Calculated properties

Compound; Space group; Method; Remark; Result
In3GeTe4; R-3m; r²SCAN+rVV10; -; "unit cell volume (hexagonal axes) 691.2 Å³; number of atoms in the cell 24"
CsYTe2; R3m; r²SCAN+rVV10; -; "unit cell volume (hexagonal axes) 467.5 Å³; number of formula units Z 3"
TlAsH2Cl8; P-1; r²SCAN+rVV10; -; "unit cell volume 283.3 Å³; number of atoms in the cell 12"
strontium bismuth titanium oxide SrBiTi2O6; Fm-3m; DFT-r2SCAN; -; "unit cell volume 482.0 Å³; number of formula units Z 4"
In4PSb3; P3m1; DFT-PBEsol; -; "unit cell volume 257.8 Å³; number of formula units Z 1"
Mn-Fe-Ni compound MnFe2Ni9; P4/mmm; MEAM (force field); -; unit cell volume (12 atoms) 135.0 Å³
In2GeHfO7; Cm; MACE-MPA-0 (machine-learned potential); -; "unit cell volume (22 atoms) 321.7 Å³; volume per atom 14.62 Å³"
Sc3Pd2Mg3Si; P-62m; PET-OMAD-S (machine-learned potential); doubtful: it relaxed to a cell whose proportions differ from the given one's by over 8%; "unit cell volume (Z = 1) 169.8 Å³; volume per atom 18.87 Å³"